Simulation summary

At the r2SCAN+SOC level, 2H-MoTe2 [P63/mmc] (remark: The undoped crystal's own electrons and holes change the coefficient by 10 μV/K or more up to 10¹⁹ per cm³ at 900 K, and the second set's often at heavier doping and lower temperature too. Those values, of which some even have their sign reversed, hang on the gap, and on giving electrons and holes the same relaxation time. r2SCAN usually makes a gap too narrow. HSE06 gives these bands a gap of 1.15 eV) shows a σ/τ at zero doping and T = 600 K of 0.0029 ×10¹⁸ per Ω m s and a σ/τ at zero doping and T = 900 K of 0.091 ×10¹⁸ per Ω m s.
According to HSE06+SOC, BaCu2P4 [Fddd] has a σa/τ (undoped, 300 K) of 11 ×10¹⁸ per Ω m s, a σa/τ (undoped, 600 K) of 14 ×10¹⁸ per Ω m s, a σa/τ (undoped, 900 K) of 17 ×10¹⁸ per Ω m s, an undoped conductivity σ along lattice vector b divided by scattering time τ at room temperature of 15 ×10¹⁸ per Ω m s, an undoped conductivity σ along lattice vector b divided by scattering time τ at 600 K of 17 ×10¹⁸ per Ω m s and an undoped conductivity σ along lattice vector b divided by scattering time τ at 900 K of 20 ×10¹⁸ per Ω m s.
According to r2SCAN+SOC, BaZnAsF [P4/nmm] (remark: The undoped crystal's own electrons and holes change the coefficient by 10 μV/K or more up to 10¹⁸ per cm³ at 600 K and up to 10¹⁹ at 900 K, and the second set's often at heavier doping and lower temperature too. Those values, of which some even have their sign reversed, hang on the gap, and on giving electrons and holes the same relaxation time. r2SCAN usually makes a gap too narrow. HSE06 gives these bands a gap of 0.91 eV) has a σ/τ at zero doping and T = 300 K of 0.00017 ×10¹⁸ per Ω m s, a σ/τ at zero doping and T = 600 K of 0.054 ×10¹⁸ per Ω m s and a σ/τ at zero doping and T = 900 K of 0.47 ×10¹⁸ per Ω m s.
At the HSE06+SOC level, NbS3-I [P-1] shows a σ/τ in the direction of maximum conductivity at zero doping and T = 600 K of 0.00063 ×10¹⁸ per Ω m s, a σ/τ in the direction of maximum conductivity at zero doping and T = 900 K of 0.038 ×10¹⁸ per Ω m s, an undoped electrical conductivity over relaxation time along the second principal axis at 600 K of 0.00043 ×10¹⁸ per Ω m s, an undoped electrical conductivity over relaxation time along the second principal axis at 900 K of 0.023 ×10¹⁸ per Ω m s, a relaxation-time-normalized conductivity at 600 K (undoped, third-highest principal value) of 0.00015 ×10¹⁸ per Ω m s and a relaxation-time-normalized conductivity at 900 K (undoped, third-highest principal value) of 0.0066 ×10¹⁸ per Ω m s.
At the HSE06+SOC level, InAsTe3 [P21/m] shows a σ/τ at zero doping and T = 300 K of 0.41 ×10¹⁸ per Ω m s, a σ/τ at zero doping and T = 600 K of 2.6 ×10¹⁸ per Ω m s and a σ/τ at zero doping and T = 900 K of 6.3 ×10¹⁸ per Ω m s.
At the r2SCAN+SOC level, calcium silver tantalum oxide (Ca2AgTaO6) [P21/m] (remark: The undoped crystal's own electrons and holes change the coefficient by 10 μV/K or more up to 10¹⁸ per cm³ at 600 K and up to 10¹⁹ at 900 K, and the second set's often at heavier doping and lower temperature too. Those values, of which some even have their sign reversed, hang on the gap, and on giving electrons and holes the same relaxation time. r2SCAN usually makes a gap too narrow. HSE06 gives these bands a gap of 1.67 eV) shows a σ/τ at zero doping and T = 600 K of 0.0041 ×10¹⁸ per Ω m s and a σ/τ at zero doping and T = 900 K of 0.10 ×10¹⁸ per Ω m s.
At the r2SCAN+SOC level, Cu2Ga2TeSe3 [C2] (remark: The undoped crystal's own electrons and holes change the coefficient by 10 μV/K or more up to 10¹⁸ per cm³ at 600 K and up to 10¹⁹ at 900 K, and the second set's often at heavier doping and lower temperature too. Those values, of which some even have their sign reversed, hang on the gap, and on giving electrons and holes the same relaxation time. r2SCAN usually makes a gap too narrow. HSE06 gives these bands a gap of 1.22 eV) shows a σ/τ at zero doping and T = 300 K of 4.7e-05 ×10¹⁸ per Ω m s, a σ/τ at zero doping and T = 600 K of 0.022 ×10¹⁸ per Ω m s and a σ/τ at zero doping and T = 900 K of 0.22 ×10¹⁸ per Ω m s.
At the r2SCAN+SOC level, AgCuZnSnTe4 [I-4] (remark: The undoped crystal's own electrons and holes change the coefficient by 10 μV/K or more up to 10²⁰ per cm³ at 300 K, up to 10²⁰ at 600 K and up to 10²⁰ at 900 K, and the second set's often at heavier doping and lower temperature too. Those values, of which some even have their sign reversed, hang on the overlap, and on giving electrons and holes the same relaxation time. r2SCAN can close a real gap. HSE06 gives these bands a gap of 0.24 eV) shows a σa/τ (undoped, 300 K) of 5.6 ×10¹⁸ per Ω m s, a σa/τ (undoped, 600 K) of 8.2 ×10¹⁸ per Ω m s, a σa/τ (undoped, 900 K) of 12 ×10¹⁸ per Ω m s, a c-axis electrical conductivity per relaxation time σ/τ of the undoped material at room temperature of 4.6 ×10¹⁸ per Ω m s, a c-axis electrical conductivity per relaxation time σ/τ of the undoped material at 600 K of 6.2 ×10¹⁸ per Ω m s and a c-axis electrical conductivity per relaxation time σ/τ of the undoped material at 900 K of 8.4 ×10¹⁸ per Ω m s.
According to HSE06+SOC, GeP2S6 [R3] has a σa/τ (undoped, 900 K) of 0.00025 ×10¹⁸ per Ω m s and a c-axis electrical conductivity per relaxation time σ/τ of the undoped material at 900 K of 0.00011 ×10¹⁸ per Ω m s.
According to r2SCAN+SOC, α-AgSbS2 [C2/c] has a σ/τ in the direction of maximum conductivity at zero doping and T = 900 K of 0.0010 ×10¹⁸ per Ω m s, an undoped electrical conductivity over relaxation time along the second principal axis at 900 K of 0.00099 ×10¹⁸ per Ω m s and a relaxation-time-normalized conductivity at 900 K (undoped, third-highest principal value) of 0.00023 ×10¹⁸ per Ω m s.
At the HSE06+SOC level, CoAsS [Pmn21] shows a σ/τ at zero doping and T = 600 K of 0.0027 ×10¹⁸ per Ω m s and a σ/τ at zero doping and T = 900 K of 0.070 ×10¹⁸ per Ω m s.
At the r2SCAN+SOC level, parkerite-type Pd3Bi2Se2 (remark: The undoped crystal's own electrons and holes change the coefficient by 10 μV/K or more up to 10²¹ per cm³ at 300 K, up to 10²¹ at 600 K and up to 10²¹ at 900 K, and the second set's often at heavier doping and lower temperature too. Those values, of which some even have their sign reversed, hang on the overlap, and on giving electrons and holes the same relaxation time. r2SCAN can close a real gap. HSE06 gives these bands no gap) shows a relaxation-time-normalized conductivity at room temperature (undoped, third-highest principal value) of 120 ×10¹⁸ per Ω m s, a relaxation-time-normalized conductivity at 600 K (undoped, third-highest principal value) of 120 ×10¹⁸ per Ω m s and a relaxation-time-normalized conductivity at 900 K (undoped, third-highest principal value) of 120 ×10¹⁸ per Ω m s.
At the HSE06+SOC level, CdZnSeS [R3m] shows a σ/τ at zero doping and T = 900 K of 0.00039 ×10¹⁸ per Ω m s.
According to r2SCAN+SOC, calcium indium phosphide (Ca3InP3) [Pnma] has a σ/τ at zero doping and T = 600 K of 1.5e-05 ×10¹⁸ per Ω m s and a σ/τ at zero doping and T = 900 K of 0.0020 ×10¹⁸ per Ω m s.
According to r2SCAN+SOC, SrPtGeO5 [C2/c] (remark: The undoped crystal's own electrons and holes change the coefficient by 10 μV/K or more up to 10¹⁹ per cm³ at 600 K and up to 10²⁰ at 900 K, and the second set's often at heavier doping and lower temperature too. Those values, of which some even have their sign reversed, hang on the gap, and on giving electrons and holes the same relaxation time. r2SCAN usually makes a gap too narrow. HSE06 gives these bands a gap of 1.90 eV) has a σ/τ in the direction of maximum conductivity at zero doping and T = 600 K of 0.042 ×10¹⁸ per Ω m s, a σ/τ in the direction of maximum conductivity at zero doping and T = 900 K of 0.48 ×10¹⁸ per Ω m s, an undoped electrical conductivity over relaxation time along the second principal axis at 600 K of 0.031 ×10¹⁸ per Ω m s, an undoped electrical conductivity over relaxation time along the second principal axis at 900 K of 0.34 ×10¹⁸ per Ω m s, a relaxation-time-normalized conductivity at 600 K (undoped, third-highest principal value) of 0.029 ×10¹⁸ per Ω m s and a relaxation-time-normalized conductivity at 900 K (undoped, third-highest principal value) of 0.31 ×10¹⁸ per Ω m s.
At the HSE06+SOC level, Be2SnSiAs4 [I-4] shows a σa/τ (undoped, 600 K) of 2.5e-05 ×10¹⁸ per Ω m s, a σa/τ (undoped, 900 K) of 0.0027 ×10¹⁸ per Ω m s, a c-axis electrical conductivity per relaxation time σ/τ of the undoped material at 600 K of 1.4e-05 ×10¹⁸ per Ω m s and a c-axis electrical conductivity per relaxation time σ/τ of the undoped material at 900 K of 0.0015 ×10¹⁸ per Ω m s.
According to r2SCAN+SOC, samarium telluride (SmTe2) [P4/nmm] (remark: The undoped crystal's own electrons and holes change the coefficient by 10 μV/K or more up to 10²⁰ per cm³ at 300 K, up to 10²¹ at 600 K and up to 10²¹ at 900 K, and the second set's often at heavier doping and lower temperature too. Those values hang on the overlap, and on giving electrons and holes the same relaxation time. r2SCAN can close a real gap) has a σ/τ at zero doping and T = 300 K of 440 ×10¹⁸ per Ω m s, a σ/τ at zero doping and T = 600 K of 440 ×10¹⁸ per Ω m s and a σ/τ at zero doping and T = 900 K of 440 ×10¹⁸ per Ω m s.
At the r2SCAN+SOC level, calcium copper zinc phosphide (Ca3Cu2Zn2P4) [P-3m1] (remark: The undoped crystal's own electrons and holes change the coefficient by 10 μV/K or more up to 10¹⁸ per cm³ at 300 K, up to 10¹⁹ at 600 K and up to 10²⁰ at 900 K, and the second set's often at heavier doping and lower temperature too. Those values hang on the gap, and on giving electrons and holes the same relaxation time. r2SCAN usually makes a gap too narrow. HSE06 gives these bands a gap of 0.64 eV) shows a σ/τ at zero doping and T = 300 K of 0.11 ×10¹⁸ per Ω m s, a σ/τ at zero doping and T = 600 K of 1.5 ×10¹⁸ per Ω m s and a σ/τ at zero doping and T = 900 K of 4.5 ×10¹⁸ per Ω m s.
According to r2SCAN+SOC, Sn4SeS3 [Pm] (remark: The undoped crystal's own electrons and holes change the coefficient by 10 μV/K or more up to 10¹⁸ per cm³ at 900 K, and the second set's often at heavier doping and lower temperature too. Those values hang on the gap, and on giving electrons and holes the same relaxation time. r2SCAN usually makes a gap too narrow. HSE06 gives these bands a gap of 0.99 eV) has a σ/τ at zero doping and T = 600 K of 0.0016 ×10¹⁸ per Ω m s and a σ/τ at zero doping and T = 900 K of 0.045 ×10¹⁸ per Ω m s.
According to r2SCAN+SOC, potassium cadmium antimonide (KCdSb) [P4/nmm] (remark: The undoped crystal's own electrons and holes change the coefficient by 10 μV/K or more up to 10²⁰ per cm³ at 300 K, up to 10²⁰ at 600 K and up to 10²⁰ at 900 K, and the second set's often at heavier doping and lower temperature too. Those values, of which some even have their sign reversed, hang on the gap, and on giving electrons and holes the same relaxation time. r2SCAN usually makes a gap too narrow. HSE06 gives these bands a gap of 0.14 eV) has a σa/τ (undoped, 300 K) of 7.4 ×10¹⁸ per Ω m s, a σa/τ (undoped, 600 K) of 13 ×10¹⁸ per Ω m s and a σa/τ (undoped, 900 K) of 19 ×10¹⁸ per Ω m s.
At the HSE06+SOC level, CdSnGeAsP [P1] shows a σ/τ at zero doping and T = 300 K of 0.58 ×10¹⁸ per Ω m s, a σ/τ at zero doping and T = 600 K of 2.4 ×10¹⁸ per Ω m s and a σ/τ at zero doping and T = 900 K of 5.3 ×10¹⁸ per Ω m s.
At the HSE06+SOC level, As2Se2S [R-3m] shows a σ/τ at zero doping and T = 600 K of 0.0020 ×10¹⁸ per Ω m s and a σ/τ at zero doping and T = 900 K of 0.062 ×10¹⁸ per Ω m s.
At the HSE06+SOC level, Cd4TeSe2S [I-42m] shows a σ/τ at zero doping and T = 900 K of 0.00062 ×10¹⁸ per Ω m s.
At the r2SCAN+SOC level, alpha-SnSe (remark: The undoped crystal's own electrons and holes change the coefficient by 10 μV/K or more up to 10¹⁸ per cm³ at 900 K, and the second set's often at heavier doping and lower temperature too. Those values hang on the gap, and on giving electrons and holes the same relaxation time. r2SCAN usually makes a gap too narrow. HSE06 gives these bands a gap of 1.01 eV) shows a σa/τ (undoped, 600 K) of 0.0013 ×10¹⁸ per Ω m s, a σa/τ (undoped, 900 K) of 0.057 ×10¹⁸ per Ω m s, an undoped conductivity σ along lattice vector b divided by scattering time τ at 600 K of 0.0023 ×10¹⁸ per Ω m s, an undoped conductivity σ along lattice vector b divided by scattering time τ at 900 K of 0.069 ×10¹⁸ per Ω m s, a c-axis electrical conductivity per relaxation time σ/τ of the undoped material at 600 K of 0.0021 ×10¹⁸ per Ω m s and a c-axis electrical conductivity per relaxation time σ/τ of the undoped material at 900 K of 0.061 ×10¹⁸ per Ω m s.